Simulation summary

With rev-vdW-DF2, we obtain for 1T-titanium(IV) telluride a volume of the unit cell of 79.62 Å³ and a number of atoms in the cell of 3.
With DFT-HSE06, we obtain for the potassium calcium scandium fluoride KCaScF6 (No. 174) a volume of the conventional unit cell of 111.6 Å³ and a number of formula units Z of 1.